Simulation summary

Hf5Te4 in I4/m, at a temperature of 600 K / r²SCAN / phonon frequency below which 50% of the heat is carried: 40 cm-1 / phonon frequency below which 90% of the heat is carried: 106 cm-1
CaZnTi2O6 in C2/c / r²SCAN / vibrational free energy F_vib at T = 50 K: 68 meV/atom / vibrational free energy F_vib at T = 100 K: 67 meV/atom / vibrational free energy F_vib at T = 200 K: 58 meV/atom / vibrational free energy F_vib at T = 298 K: 41 meV/atom / vibrational free energy F_vib at T = 600 K: -45 meV/atom / vibrational free energy F_vib at T = 1000 K: -214 meV/atom
Sr3PuRe2N8 in P-3m1 / r2SCAN shifted to the HSE06 gap / refractive index in the long-wavelength limit: 2.63 / optical dielectric constant: 6.90 / n at 589 nm: 2.92 / double refraction at long wavelengths: 0.132 / birefringence Δn at 589 nm: 0.125 / threshold energy for direct absorption of 1 per micrometer: 2.22 eV
(110)-oriented TiSiC2 surface in Pmc21, film 11.4 angstroms in thickness / GGA-PBEsol / WF: 4.0 eV
magnesium trifluoromethanesulfonate in R-3 / r2SCAN+rVV10 / vibrational free energy F_vib at T = 50 K: 98 meV/atom / vibrational free energy F_vib at T = 100 K: 96 meV/atom / vibrational free energy F_vib at T = 200 K: 86 meV/atom / vibrational free energy F_vib at T = 298 K: 69 meV/atom / vibrational free energy F_vib at T = 600 K: -11 meV/atom / vibrational free energy F_vib at T = 1000 K: -167 meV/atom
SrGe4O9 in P321 / r²SCAN (remark: signs depend on the cell's orientation) / electrooptic constant r41: 0.46 pm/V / electrooptic constant r11: 0.35 pm/V
(10-10)-oriented Mg6In2Ga surface in P-62m, film 13.9 angstroms in thickness / HSE06 / calculated energy gap: 0.0 eV
KNa2TaO4 in I-42m / r²SCAN / energy above hull (E_hull): 39 meV/atom / energy of cohesion: 5.25 eV per atom / mass density: 4.28 g/cm³ / ΔHf (incl. SOC): -2.460 eV per atom
ilmenite nickel titanium oxide / SevenNet-l3i5 (machine-learned potential) (remark: not the ground state) / lowest q = 0 optical phonon frequency ν_opt (minus sign if imaginary): 167.7 cm-1
KDN in P21/c / r2SCAN shifted to the HSE06 gap / threshold energy for direct absorption of 1 per micrometer: 4.53 eV / calculated absorption onset energy minus bandgap: 0.02 eV / threshold energy for direct absorption of 10 per micrometer: 4.53 eV / direct absorption coefficient at 589 nm: 0.00 per μm / theoretical maximum power conversion efficiency of a 0.5 μm thick solar cell from direct absorption: 0.0 %
Ti5Co3 in P4/mmm, under 9 GPa / r²SCAN / N(E) within ~0.2 eV of EF: 0.681 states/eV per atom / spin polarization near the Fermi level: 21.57 % / largest local magnetic moment (spin contribution): 1.205 Bohr magnetons
Ti6PtAs2 in P-62m / r²SCAN / Ti 3d partial density of states at the Fermi level per eV per Ti atom: 0.97 / Pt 5d partial density of states at the Fermi level per eV per Pt atom: 0.16 / As 4s partial density of states at the Fermi level per eV per As atom: 0.005 / As 4p partial density of states at the Fermi level per eV per As atom: 0.050
Ni3Zn2Sb in P-3m1 / r²SCAN / bulk modulus: 153 GPa
RhSbP in P21/c / r2SCAN + spin-orbit coupling (remark: The undoped crystal's own electrons and holes change the coefficient by 10 μV/K or more up to 10¹⁸ per cm³ at 600 K and up to 10¹⁹ at 900 K, and the second set's often at heavier doping and lower temperature too. Those values hang on the gap, and on giving electrons and holes the same relaxation time. r2SCAN usually makes a gap too narrow. HSE06 gives these bands a gap of 0.71 eV) / relaxation-time-normalized electrical conductivity of the undoped crystal at 300 K: 0.00019 ×10¹⁸ per Ω m s / relaxation-time-normalized electrical conductivity of the undoped crystal at 600 K: 0.089 ×10¹⁸ per Ω m s / relaxation-time-normalized electrical conductivity of the undoped crystal at 900 K: 0.95 ×10¹⁸ per Ω m s
Ba2GaSnS5 in Cmc21 / r2SCAN+rVV10 / Ba 5d partial density of states at the Fermi level per eV per Ba atom: 0.13 / Ga 4s partial density of states at the Fermi level per eV per Ga atom: 0.026 / Ga 4p partial density of states at the Fermi level per eV per Ga atom: 0.032 / Sn 5s partial density of states at the Fermi level per eV per Sn atom: 0.94 / Sn 5p partial density of states at the Fermi level per eV per Sn atom: 0.10 / S 3p partial density of states at the Fermi level per eV per S atom: 0.27
ZrRhPdIn in F-43m / r²SCAN / avg. Bader vol. (Zr): 13.3 Å^3 / avg. Bader vol. (Rh): 20.4 Å^3 / avg. Bader vol. (Pd): 19.2 Å^3 / avg. Bader vol. (In): 16.8 Å^3
MgBe2Br6 in C2/c / r2SCAN+rVV10 / effective mass of electrons at an angle of 11° to the normal of the (100) plane: 0.34 mₑ / electron effective mass along the b axis: 0.36 mₑ / me* at 11° from c: 0.50 mₑ
Gd2Ni12P7 in P-6 / r²SCAN / first-neighbor distance r(Ni–P): 2.13 Å / first-neighbor distance r(Gd–P): 2.87 Å
Sr3CuRhO6 in C2/c / r²SCAN / bulk modulus: 109 GPa
SrNiCu2Ga4 in R-3m / r²SCAN / length of lattice vector a: 4.117 Å / cell parameter along the c axis: 28.03 Å
Ba2Ca2BiAsO in I4mm, at a temperature of 600 K / r2SCAN+rVV10 / median heat-carrier speed in the least thermally conductive direction: 1.6 km s⁻¹ / median lifetime of heat-carrying phonons along the direction of lowest thermal conductivity: 17 ps
LaScSb2 in R-3m / r2SCAN+rVV10 / first-neighbor distance r(Sc–Sb): 2.99 Å / first-neighbor distance r(La–Sb): 3.22 Å
GeTe(100) [Fm-3m]/Ba2SnO4(001) [I4/mmm], coincidence cell 2 / r2SCAN+rVV10 / interface separation energy: 0.637 J/m2 / shortest film–substrate distance: 1.80 Å / interface dipole potential: 2.23 eV
Ba5Sb2OSe in P4/mmm / HSE06 / E_form: -1.8 eV per atom
TiPt6Al in P4/mmm / r²SCAN / DOS at EF with SOC: 0.46 per eV per atom / cohesive energy Ec including the spin-orbit interaction: 5.71 eV per atom
CuAu2Zn8 in C2/m / r²SCAN / calculated energy gap: 0.0 eV
Rb2KU2O7 in Cmcm / r2SCAN+U / main component Vzz of the EFG tensor at K: -0.25 ×10²¹ V/m² / K quadrupolar asymmetry parameter ηQ: 0.01 / size of the K NMR quadrupolar coupling CQ: 0.369 MHz / position of the highest-frequency peak in the potassium NQR spectrum: 0.185 MHz
RbCuMoCl6 in C2 / r2SCAN+U+rVV10 / average spin moment per Cu atom including induced moments: 1 Bohr magnetons / average spin moment per Mo atom including induced moments: 3 Bohr magnetons
MgScTiS4 in Imma / r²SCAN / Ti magnetic moment: 0.79 Bohr magnetons
LuSc(BO3)2 in R-3 / G₀W₀@r2SCAN / smallest direct quasiparticle gap from G0W0 on top of r2SCAN: 8.03 eV / Eg,dir − Eg (G0W0 on r2SCAN): 0.00 eV
Ta5Ga3 in I4/mcm / r²SCAN / sum of the elastic compliance constants s11 and s12 at 0 K: 2.35 1/TPa / elastic compliance constant s13 at T = 0 K: -0.76 1/TPa / elastic compliance constant s33 at T = 0 K: 3.53 1/TPa
calcium manganate in Cmcm / r2SCAN+U shifted to the HSE06 gap / refractive index for 589 nm light polarised parallel to the a-axis: 3.08 / refractive index along the b axis at 589 nm: 2.89 / refractive index n in the crystallographic c direction at λ = 589 nm: 2.88